Within DFT-r2SCAN, Ti2Pd5 (#15) is found to have a DOS at the Fermi level of 0.71 per eV per atom.
Y3Rh2Pt (P4/mmm) was studied in DFT-r2SCAN, where its interband part of Im ε(ω) at a photon energy of 0.5 eV equals 68, its interband part of Im ε(ω) at a photon energy of 0.75 eV equals 52, its interband part of Im ε(ω) at a photon energy of 1 eV equals 25, its interband part of Im ε(ω) at a photon energy of 1.25 eV equals 18, its interband part of Im ε(ω) at a photon energy of 1.5 eV equals 14 and its interband part of Im ε(ω) at a photon energy of 2 eV equals 9.1.
Ni2AuCd (#123) was studied in DFT-PBEsol (remark: doubtful: the average over energy may be far from the value at the Fermi level itself, and can even change the other way), where its density of states within about 0.2 eV of the Fermi energy equals 0.887 states/eV per atom.
Within r²SCAN+rVV10 with HSE06 band edges, a native titanium interstitial in TiSnO3 (#11) (remark: further charges may be stable) is found to have an ε(+4/+3) − E_v of 1.23 eV, an E_c − ε(+4/+3) of 1.85 eV, an ε(+3/+2) − E_v of 1.68 eV, an E_c − ε(+3/+2) of 1.40 eV and an ε(+2/+1) − E_v of 2.68 eV.
Au2InGaSe4 (I-4) was studied in r²SCAN+rVV10, where its nearest-neighbour bond length d(Ga–Se) equals 2.43 Å, its nearest-neighbour bond length d(Au–Se) equals 2.59 Å and its nearest-neighbour bond length d(In–Se) equals 2.61 Å.
Ca2Pd2AgAu5 (#127) was studied in DFT-r2SCAN, where its real part of the dielectric function at 633 nm equals -5.2 and its imaginary part of the dielectric function at 633 nm equals 10.
willemite-type zinc orthogermanate was studied in DFT-r2SCAN, where its heat of formation equals -1.7 eV atom⁻¹.
Within r²SCAN+rVV10, the 151Eu Mössbauer spectrum of SrEu2SbBr3 (#123) is found to have a Eu isomer shift relative to EuF3 of -12.7 mm/s, a quadrupole coupling eQV_zz at the Eu site of -25.21 mm/s, an electric field gradient V_zz at Eu of -20.1 ×10²¹ V/m² and a Eu quadrupolar asymmetry parameter η_Q of 0.04.